Calculated properties

1. In (space group R-3m): PET-OMAD-S (machine-learned potential) conventional cell volume (hexagonal axes, 36 atoms) 1150 Å³
2. CuMn<sub>2</sub>O<sub>4</sub> (copper manganite) (space group #14): r2SCAN+U unit cell volume 294.6 Å³, number of atoms in the cell 28
3. VH (vanadium monohydride) (space group #66): DFT-LDA conventional cell volume 60.50 Å³, number of formula units Z 4
4. C15 TiCo2 (space group Fd-3m): revTPSS cell volume V 281.9 Å³, number of atoms in the cell 24
5. BaN<sub>6</sub> (barium azide) (space group #11): GGA-PBEsol cell volume 220.8 Å³, number of formula units Z 2
6. Li<sub>2</sub>Y<sub>4</sub>InGe<sub>4</sub> (space group #12): r2SCAN meta-GGA cell volume (22 atoms) 470.1 Å³
7. Sm<sub>9</sub>S<sub>8</sub>F<sub>11</sub> (space group #44): r2SCAN meta-GGA unit cell volume (Z = 2) 937.4 Å³
8. Cu<sub>5</sub>Co<sub>3</sub> (space group #187): SevenNet-0 (machine-learned potential) conventional cell volume (8 atoms) 101.2 Å³, volume per atom 12.65 Å³
9. WAlN<sub>2</sub> (space group #156): r2SCAN meta-GGA unit cell volume 44.36 Å³, number of atoms in the cell 4, volume per atom 11.09 Å³
10. hcp Ru (space group P63/mmc): GGA-PBEsol volume of the conventional unit cell (2 atoms) 26.59 Å³, volume per atom 13.30 Å³
11. ZrSe<sub>2</sub> (zirconium diselenide) (space group #14): GGA-PBEsol cell volume 271.8 Å³, number of formula units Z 4
12. wurtzite GaN (space group P63mc): GGA-PBE volume of the unit cell 47.04 Å³, number of atoms in the cell 4, volume per atom 11.76 Å³
13. Zn<sub>4</sub>SSe<sub>3</sub> (space group #160): GGA-PBEsol cell volume V (hexagonal axes) 518.4 Å³, number of formula units Z 3
14. ordered Mg<sub>0.25</sub>Hg<sub>0.75</sub>Se<sub>0.125</sub>S<sub>0.125</sub>Te<sub>0.75</sub> (space group #6): SG4 cell volume V 510.9 Å³, number of atoms in the cell 16
15. double perovskite ScPb<sub>2</sub>SbO<sub>6</sub>: MACE-MPA-0 (machine-learned potential) unit cell volume (Z = 4) 551.3 Å³, volume per atom 13.78 Å³
16. TaPd<sub>9</sub>Ga<sub>2</sub> (space group #123): r2SCAN meta-GGA volume of the conventional unit cell 178.4 Å³, number of atoms in the cell 12